Calculated properties

We ran r2SCAN+U with independent particles and HSE06's gap, where absorption reaches 1 per μm on CrVO4-type TiPO4 (space group Cmcm) (gap: HSE06, wavelength: 193, thickness: 500) (remark: by direct transitions alone, 0.21 eV above the indirect gap) and found that its threshold energy hν for an absorption coefficient of 1 per micron is 3.45 eV. When rhombohedral MgAl10O16 (space group R3m, no. 160) (gap: HSE06, wavelength: 193, thickness: 500) is calculated with r2SCAN with independent particles and HSE06's gap, where absorption reaches 1 per μm (remark: by direct transitions alone, 0.41 eV above the indirect gap), the threshold energy hν for an absorption coefficient of 1 per micron is 6.98 eV. When cubic Ga3AlSb4 (space group P-43m, no. 215) (gap: own, wavelength: 589, thickness: 500) is calculated with r2SCAN+rVV10 with independent particles and r2SCAN+rVV10's gap, where absorption reaches 1 per μm (remark: by direct transitions alone, 0.16 eV above the indirect gap), the threshold energy hν for an absorption coefficient of 1 per micron is 0.88 eV.